We ran r²SCAN+D3(BJ) on trigonal Pd4SeS7 (P3m1) and found that its unit cell volume is 212.1 Å³ and its number of formula units Z is 1.
When orthorhombic magnesium metagermanate (MgGeO3) (Pbca) is calculated with r2SCAN, the volume of the conventional unit cell is 901.6 Å³ and the number of formula units Z is 16.
We ran PET-OMat-S (machine-learned potential) on rhombohedral NiCuAl2 (R3m) and found that its unit cell volume (hexagonal axes, 12 atoms) is 160.4 Å³ and its volume per atom is 13.37 Å³.
We ran r²SCAN+SOC on hexagonal LaPt3Al2 (P6/mmm) and found that its volume of the conventional unit cell is 108.5 Å³ and its number of atoms in the cell is 6.
When monoclinic CaCdBi4O12 (Pm) is calculated with r2SCAN, the cell volume (18 atoms) is 256.6 Å³.
When InGaAl2N4 (P3m1) is calculated with MACE-MPA-0 (machine-learned potential), the cell volume is 97.24 Å³, the number of atoms in the cell is 8 and the volume per atom is 12.15 Å³.
When cubic VCr2 (Fd-3m) is calculated with HSE06, the cell volume (24 atoms) is 289.6 Å³.
When orthorhombic InAl4As3P2 (Imm2) is calculated with r2SCAN, the cell volume V (20 atoms) is 457.2 Å³.
When delta-AuSn (P6_3/mmc) is calculated with r2SCAN, the volume of the conventional unit cell (4 atoms) is 92.01 Å³.
We ran r2SCAN on MgFeGaO4 (P4122) and found that its cell volume is 289.0 Å³, its number of atoms in the cell is 28 and its volume per atom is 10.32 Å³.
We ran r2SCAN on scheelite-type CaZnF4 and found that its unit cell volume is 303.6 Å³ and its number of atoms in the cell is 24.
When cubic Hf4C3N (Pm-3m) is calculated with PBE, the unit cell volume (Z = 1) is 98.99 Å³.
When cubic Mg6HfO8 (Fm-3m) is calculated with r2SCAN, the cell volume is 627.6 Å³, the number of atoms in the cell is 60 and the volume per atom is 10.46 Å³.
We ran PBEsol on trigonal SbAlPAs (P3m1) and found that its cell volume V (12 atoms) is 313.6 Å³.
We ran PBEsol on Nb3Ga4 (Immm) and found that its cell volume V is 224.9 Å³ and its number of atoms in the cell is 14.
When orthorhombic TaHfN2 (Imm2) is calculated with PET-OMAD-S (machine-learned potential), the unit cell volume is 88.98 Å³ and the number of formula units Z is 2.
We ran SCAN+rVV10 on trigonal Sn5Pb4Si3 (P3m1) and found that its cell volume is 385.9 Å³, its number of formula units Z is 1 and its volume per atom is 32.16 Å³.
When MoSCl (F-43m) is calculated with HSEsol, the volume of the unit cell (48 atoms) is 884.6 Å³.
We ran PET-MAD-S 1.6 (machine-learned potential) on tetragonal Pd2CuAl (I4/mmm) and found that its cell volume (8 atoms) is 108.6 Å³ and its volume per atom is 13.57 Å³.
We ran rev-vdW-DF2 on rhombohedral FeSnS3 (R3m) (remark: not the ground state) and found that its volume of the conventional unit cell (hexagonal axes) is 280.4 Å³ and its number of formula units Z is 3.
We ran r²SCAN+D3(BJ)-ATM on hexagonal CaYS2 (P6_3/mmc) and found that its unit cell volume (Z = 2) is 174.3 Å³.
We ran r²SCAN+D3(BJ) on orthorhombic germanium disulphide (GeS2) (Ibam) and found that its volume of the unit cell (Z = 4) is 310.0 Å³ and its volume per atom is 25.84 Å³.
When orthorhombic CoAgSn2 (Pmn2_1) is calculated with PBEsol, the unit cell volume is 147.2 Å³, the number of atoms in the cell is 8 and the volume per atom is 18.41 Å³.
When monoclinic Pt3ZnPbSb (P2_1/m) is calculated with r2SCAN, the unit cell volume (12 atoms) is 236.7 Å³.